{"formula": "MnCrAsF", "sg": "Pmmn", "xc": "PET-OMat, harmonic, at constant volume, on a structure that the potential relaxed and DFT didn't", "harmonic phonon heat capacity at 298 K calculated with a machine-learned potential [J/(mol K)]": 94.0}
{"formula": "MnBi₆Te₁₀", "sg": "R-3m", "xc": "r2SCAN+rVV10", "constant-volume heat capacity (Cv, 50 K) [J/(mol K)]": 264, "constant-volume heat capacity (Cv, 100 K) [J/(mol K)]": 371, "constant-volume heat capacity (Cv, 200 K) [J/(mol K)]": 410, "constant-volume heat capacity (Cv, 298 K) [J/(mol K)]": 418, "constant-volume heat capacity (Cv, 600 K) [J/(mol K)]": 422, "constant-volume heat capacity (Cv, 1000 K) [J/(mol K)]": 423}